Computed values

hcp Li (P63/mmc) | DFT-PBE | unit cell volume: 40.30 Å³ | number of atoms in the cell: 2